First-principles data

Within r2SCAN, NiCu3 (space group Fm-3m, #225) is found to have a lightness (L*) of 84, a CIELAB red-green coordinate a* of 0.00, a color parameter b* of 4 and a C* (CIELAB color) of 4. Within r2SCAN, CrPt4 (space group I4/m, #87) (in the CrRh4 lattice) is found to have a mean density of states in a window of roughly ±0.2 eV centred on E_F of 1.074 states/eV per atom. TbY3S6 (space group P2_1/m, #11) was studied in r2SCAN (remark: 4f levels left out), where its E_hull equals 8 meV/atom and its density ρ equals 4.41 g/cm^3. Within r2SCAN, TiPtSi (space group F-43m, #216) is found to have a Fröhlich coupling constant α for electrons of 0.222, a conduction-band polaron binding energy of 8.1 meV, a polaron-renormalized electron effective mass of 0.58 m0, a Fröhlich electron-phonon coupling parameter for holes of 0.369, a polaronic binding energy of a hole of 14 meV and an average LO phonon energy of 37 meV. Ba2Al2S5 (space group C2/c) was studied in r2SCAN+rVV10, where its shear modulus G equals 18.7 GPa, its modulus of elasticity equals 48.6 GPa, its ν equals 0.30, its density ρ equals 3.53 g/cm^3, its inverse volume compressibility equals 39.0 GPa and its universal anisotropy equals 0.99. A free-standing 2D crystal of Pt3TeS4Se (space group R3, #146) (1-layer slab) was studied in HSE06+D3, where its cleavage energy E_cl equals 0.38 J/m². Within HSE06, a N-on-Zn antisite in Zn2TaN3 (space group Cmc2_1, #36) (remark: further charges may be stable) is found to have an ε(3+/+) − E_v of 0.88 eV, an E_c − ε(3+/+) of 2.62 eV, an ε(+/-) − E_v of 1.78 eV, an E_c − ε(+/-) of 1.72 eV, an ε(-/2-) − E_v of 2.53 eV and an E_c − ε(-/2-) of 0.96 eV. Within r2SCAN, Zn3Ga3Al (space group P63/m) is found to have a DOS at the Fermi level of 0.35 per eV per atom. C13H11N3O3S (space group C2, #5) was studied in r2SCAN+rVV10, where its ΔE(VB1–VB2) equals 0.02 eV. Within r2SCAN, SrUO4 (space group R-3m) (at 300 K) is found to have a κ_L ∥ a (within one 100 nm grain) of 6.1 W m⁻¹ K⁻¹, an intragranular κ_lat along the b axis (grain size 100 nm) of 6.1 W m⁻¹ K⁻¹ and a lattice thermal conductivity κ_L of an individual 100 nm crystallite along the c axis of 5.2 W m⁻¹ K⁻¹. Sm2PdAs2 (space group P63/mmc) was studied in r2SCAN (remark: 4f moments left out), where its net magnetization equals 0.00 μB/atom. Within r2SCAN, Zr2O (space group Pnnm, #58) is found to have a bare plasma frequency ω_pl of 3.12 eV, an rms electron group velocity at E_F of 3.93 ×10⁵ m/s, a λ × ρ_0 of 21.2 ×10⁻¹⁶ Ω m², a min. plasma freq. of 2.61 eV, a maximum plasma energy ħω_p of 3.64 eV and an electrical resistivity times electron mean free path (ρ·λ) for transport along the best axis of 16.1 ×10⁻¹⁶ Ω m². Within r2SCAN with HSE06 band edges, F on the S site in NaS2 (space group I-42d, #122) (at (0.03, 0.25, 0.3), Wyckoff 16e, for the growth condition that minimizes the defect's E_f) (remark: further charges may be stable) is found to have a formation energy in the +1 charge state with the Fermi level at the valence band maximum of 1.17 eV, a formation energy in the 0 charge state with the Fermi level at the valence band maximum of 0.88 eV and a formation energy in the -1 charge state with the Fermi level at the valence band maximum of 2.53 eV. Hg2GeS (space group R3m) was studied in r2SCAN+rVV10, where its magnitude of the S quadrupole coupling constant equals 2.75 MHz and its highest NQR transition frequency for S equals 1.38 MHz. Within HSE06, Sr4PN3 (space group Cm, #8) (remark: doubtful: the cell and its end members may not have kept one structure) is found to have a SrN–SrP mixing energy (C2/m endmembers as reference) of 15.91 meV/atom. Within r2SCAN, Ca8AuP5 (space group I-4, #82) is found to have a B/G of 1.63, a speed of longitudinal sound waves of 5.20 km/s, a speed of sound (transverse waves) of 3.02 km/s, a v_m of 3.35 km/s, a Debye temperature of 345 K and a glass limit of κ_lat of 0.75 W m⁻¹ K⁻¹. AgMnCr4S8 (space group F-43m) (at 300 K) was studied in r2SCAN, where its median free path of the heat carriers equals 120 nm, its thermal-conductivity-weighted median phonon group velocity equals 2.5 km/s and its median relaxation time τ of the heat carriers equals 46 ps. Ca5N2S2 (space group C2/m, #12) (at 600 kelvin) was studied in r2SCAN, where its lattice heat conductivity equals 2.2 W m⁻¹ K⁻¹, its lattice thermal conductivity κ_pure of isotopically pure material equals 2.2 W m⁻¹ K⁻¹, its lattice thermal conductivity of a polycrystal with 100 nm grains equals 1.8 W m⁻¹ K⁻¹, its lattice thermal diffusivity equals 1.1 mm²/s, its constant-volume heat capacity equals 1.94 MJ/(m³ K) and its anharmonic phonon linewidth as a percentage of phonon frequency (weighted by heat capacity) equals 7.6. Within r2SCAN+rVV10, Rb2PrTmS4 (space group P2/m, #10) (remark: 4f levels left out) is found to have an E_hull of 14 meV/atom and a density ρ of 4.54 g/cm^3. NiPdZnGa (space group F-43m) was studied in r2SCAN, where its average Ni Bader charge equals -0.19 e, its average Pd Bader charge equals -0.67 e, its average Zn Bader charge equals 0.41 e and its average Ga Bader charge equals 0.44 e. TaPt3/GaN(0001) was studied in r2SCAN, where its interface energy per unit area equals 1.97 J/m². Zr4GeAs7 (space group Pm, #6) was studied in r2SCAN, where its nearest-neighbour Ge–As distance equals 2.56 angstrom, its nearest-neighbour spacing d(As–As) equals 2.58 angstrom, its nearest-neighbour Zr–As distance equals 2.78 angstrom and its nearest-neighbour Zr–Ge distance equals 2.80 angstrom. Within r2SCAN, TmNi4P2 (space group P4_2/mnm, #136) is found to have a principal component of the electric field gradient at the nickel site of -1.52 ×10²¹ V/m², an asymmetry parameter η of the Ni EFG tensor of 0.28, a magnitude of the Ni quadrupole coupling constant of 5.95 MHz, a highest NQR transition frequency for Ni of 3.01 MHz, a principal component of the electric field gradient at the phosphorus site of 2.05 ×10²¹ V/m² and an asymmetry parameter η of the P EFG tensor of 0.61. Within r2SCAN, the (101) surface of Sr3AlO4F (space group I4/mcm) is found to have a specific surface energy of 0.90 J/m². rhombohedral Ba3Nb2O8(0001)/hexagonal Ba4Ta2O9(0001) was studied in r2SCAN+rVV10, where its ideal work of separation equals 1.18 J/m², its shortest interatomic distance across the interface equals 2.59 angstrom and its interfacial dipole equals 0.23 eV. Within r2SCAN, Ag2Au6Zn (space group P4_2/mnm, #136) is found to have a total DOS at the Fermi energy calculated with SOC of 0.28 per eV per atom. Cu2GaAlO4 (space group C2/m, #12) was studied in r2SCAN, where its density ρ equals 5.74 g/cm^3, its energy above the lowest-energy combination of other phases equals 8 meV/atom and its cohesive energy equals 5.09 eV/atom. Within PBEsol, Cs2AlCl5 (space group I4mm, #107) is found to have a CBM effective mass of 0.57 m0. MgAg3Sn (space group Cmcm, #63) was studied in r2SCAN, where its net magnetization equals 0.00 μB/atom. LaWO4Cl (space group Pnma, #62) was studied in r2SCAN, where its principal component of the electric field gradient at the chlorine site equals 0.68 ×10²¹ V/m², its asymmetry parameter η of the Cl EFG tensor equals 0.78, its magnitude of the Cl quadrupole coupling constant equals 1.34 MHz and its highest NQR transition frequency for Cl equals 0.735 MHz. Within HSE06, P substituting for S (site 2 of 5) in MgCd4S5 (space group Cm) (1 in 15) is found to have a calculated E_gap (HOMO-LUMO) of 1.238 eV and a largest local spin magnetic moment μ_spin of 0.306 Bohr magnetons. Within r2SCAN, BaPtAuAs2 (space group P4/nmm, #129) is found to have a number of electrons in occupied 5p states per Ba atom of 6.0, an occupied Ba 5p band center relative to the Fermi level of -13.29 eV, a number of electrons in occupied 5d states per Pt atom of 9.0, an occupied Pt 5d band center relative to the Fermi level of -3.70 eV, a number of electrons in occupied 5d states per Au atom of 9.7 and an occupied Au 5d band center relative to the Fermi level of -4.43 eV.